First-principles data

## cesium yttrium mercury selenide (CsYHgSe$_3$) (Cmcm)
r2SCAN+rVV10 results
unit-cell volume (Z = 4): 740.9 Å³
volume per atom: 30.87 Å³

## C$_7$H$_{14}$O$_6$ (C2)
r2SCAN+rVV10 results
unit-cell volume: 817.6 Å³
number of formula units Z: 4

## tungsten nitride (WN) (Pnma)
r²SCAN results
unit cell volume (Z = 4): 81.81 Å³

## barium hydride (BaH$_2$) (Pnma)
r²SCAN results
cell volume V (Z = 4): 222.4 Å³

## niobium chromium selenide (Nb$_2$CrSe$_4$) (C2/m)
GFN1-xTB (tight binding) results
conventional cell volume (14 atoms): 239.3 Å³
volume per atom: 17.10 Å³

## SrLaIr (F-43m)
GGA-PBE results
unit cell volume: 367.4 Å³
number of atoms in the cell: 12

## intermetallic CrFe$_3$ (Pm$\bar{3}$m)
r²SCAN results
unit cell volume: 47.76 Å³
number of atoms in the cell: 4

## Mn6AlGa2Si3 (Immm)
MACE-MPA-0 (machine-learned potential) results
unit-cell volume: 302.4 Å³
number of formula units Z: 2

## intermetallic VRuIr$_2$ (Ama2)
r²SCAN results
cell volume: 218.4 Å³
number of formula units Z: 4

## intermetallic Ti$_2$AgAu$_3$ (Imma)
EAM (force field) results
unit cell volume (Z = 4): 424.4 Å³

## intermetallic YGa$_{12}$ (Fm$\bar{3}$m)
OFR2 results
conventional cell volume (Z = 4): 1142 Å³
volume per atom: 21.96 Å³

## niobium oxide (NbO$_2$) (Pa$\bar{3}$)
LDA results
cell volume: 124.6 Å³
number of formula units Z: 4
volume per atom: 10.38 Å³

## zinc tin selenide (ZnSnSe$_2$) (P4mm)
LDA results
volume of the conventional unit cell: 382.8 Å³
number of formula units Z: 4
volume per atom: 23.92 Å³

## iron fluoride (FeF$_5$) (Cmcm)
r2SCAN+U results
cell volume V (Z = 4): 349.2 Å³

## LuNi4Au (F-43m)
HSE results
unit cell volume: 324.0 Å³
number of atoms in the cell: 24

## silver vanadium selenide (Ag$_3$VSe$_4$) (I$\bar{4}$3m)
GGA-PBEsol results
cell volume: 315.1 Å³
number of formula units Z: 2
volume per atom: 19.69 Å³

## iron bromide (FeBr$_2$) (P$\bar{3}$m1)
GGA-PBE results
cell volume (Z = 1): 86.70 Å³

## intermetallic VMn$_2$ (Fd$\bar{3}$m)
SCAN+rVV10 results
volume of the unit cell (24 atoms): 273.2 Å³

## Ba$_3$GeO$_5$ (P$\bar{4}$3m)
TM results
cell volume V: 171.8 Å³
number of formula units Z: 1

## titanium niobium germanide (TiNb$_2$Ge) (Cmcm)
r²SCAN results
unit cell volume (Z = 4): 266.9 Å³

## Zn$_3$TeSe$_2$ (Imm2)
r2SCAN+rVV10 results
unit cell volume: 290.8 Å³
number of atoms in the cell: 12

## ScHf4Zn5 (P4/mmm)
PET-OMAD-S (machine-learned potential) results
volume of the conventional unit cell (10 atoms): 174.6 Å³

## intermetallic Ta$_3$Mo$_2$Rh (Cmmm)
GGA-PBEsol results
unit cell volume: 192.7 Å³
number of formula units Z: 2

## intermetallic Ni$_2$AuGa (P4/mmm)
HSE12s results
unit cell volume: 51.55 Å³
number of formula units Z: 1

## Mg3CdZn2Te6 (Pm)
r²SCAN results
volume of the conventional unit cell: 386.7 Å³
number of formula units Z: 1

## Mg4La2NdPd4 (Immm, orthorhombic)
GGA-PBEsol results
unit cell volume (22 atoms): 483.8 Å³

## In3AlN4 (Cm)
r²SCAN results
volume of the unit cell: 226.7 Å³
number of formula units Z: 2
volume per atom: 14.17 Å³

## V2O5 (Cc)
r²SCAN results
volume of the conventional unit cell: 376.9 Å³
number of formula units Z: 4
volume per atom: 13.46 Å³

## Cd$_2$Zn$_2$Se$_3$Te (C2)
Stillinger-Weber (force field) results
volume of the conventional unit cell: 425.5 Å³
number of formula units Z: 2

## sodium oxide (Na$_2$O) (Pn$\bar{3}$m)
PBE+D3 results
volume of the conventional unit cell (6 atoms): 126.4 Å³

## TiSi4C5 (P3m1)
vdW-DF-cx results
unit-cell volume: 109.2 Å³
number of formula units Z: 1
volume per atom: 10.92 Å³

## Ca2BiTaO6 (C2/m)
GGA-PBEsol results
cell volume V (20 atoms): 276.4 Å³